SnTa2O6 (tin tantalum oxide) (C2/c, monoclinic), Sn_Ta, at the defect's most favorable μ limit by r²SCAN with HSE06 band edges (remark: further charges may be stable) => formation energy E_f of the defect with charge 0 for a Fermi level at the top of the valence band 1.29 eV, formation energy E_f of the defect with charge -1 for a Fermi level at the top of the valence band 1.90 eV